DFT results

Q: What does PET-OMAD-S (machine-learned potential) give for TiSiC<sub>2</sub> [R3m, No. 160]?
A: The volume of the conventional unit cell (hexagonal axes) is 139.7 Å³ and the number of formula units Z is 3.

Q: What does r2SCAN give for Zr3Ru3Ge2B [P-62m]?
A: The unit-cell volume is 138.5 Å³ and the number of atoms in the cell is 9.

Q: What does PET-MAD-S 1.6 (machine-learned potential) give for Pb<sub>3</sub>SnTe<sub>4</sub> [Cmmm, No. 65]?
A: The cell volume V is 552.2 Å³ and the number of atoms in the cell is 16.

Q: What does r2SCAN give for MgGe<sub>3</sub>O<sub>6</sub> [P312, No. 149]?
A: The unit cell volume (10 atoms) is 123.3 Å³.

Task: estimate the optB86b-vdW result for PtZn2Al [P63/mmc].
Answer: unit-cell volume 125.2 Å³ and number of atoms in the cell 8

Q: What does PBEsol give for LaFe2Ge2 [I4/mmm]?
A: The cell volume V is 166.6 Å³, the number of formula units Z is 2 and the volume per atom is 16.66 Å³.

Task: estimate the PET-OMAD-S (machine-learned potential) result for In<sub>4</sub>Ga<sub>2</sub>Al<sub>3</sub>Sb<sub>3</sub>As<sub>6</sub> [Cm, No. 8].
Answer: unit cell volume (36 atoms) 974.8 Å³ and volume per atom 27.08 Å³

Task: estimate the r2SCAN result for KNi<sub>3</sub>P<sub>2</sub> [P-3m1, No. 164].
Answer: volume of the conventional unit cell (Z = 1) 95.46 Å³